First-principles data

tetragonal samarium silver silicide (SmAg2Si2) (space group I4/mmm), (001)-oriented surface, outermost layer 2 Ag, subsurface Si and, on the other side, outermost layer Si, subsurface Sm | r2SCAN meta-GGA | mean surface energy γ: 1.34 J/m2 | average of the principal surface stresses (mean of both faces, tension positive): 1.3 N/m
hexagonal LaRhSn intermetallic (space group P-62m), (11-20)-oriented surface, outermost layer La, subsurface 3 Rh and, on the other side, outermost layer 2 La, subsurface Sn | r2SCAN meta-GGA | mean surface energy γ: 1.18 J/m2 | average of the principal surface stresses (mean of both faces, tension positive): 1.3 N/m
eta-carbide-type Ir2Ti4O, (110)-oriented surface, outermost layer Ti2Ir, subsurface TiO and, on the other side, outermost layer Ti3Ir2O, subsurface Ti2Ir | r2SCAN meta-GGA | mean surface energy γ: 2.29 J/m2 | average of the principal surface stresses (mean of both faces, tension positive): 2.2 N/m
Mn3GeC (space group I4/mcm), (101) surface, ending in Mn over MnGe and, on the other side, ending in C over Mn | r2SCAN meta-GGA | mean surface energy γ: 1.84 J/m2 | average of the principal surface stresses (mean of both faces, tension positive): 0.5 N/m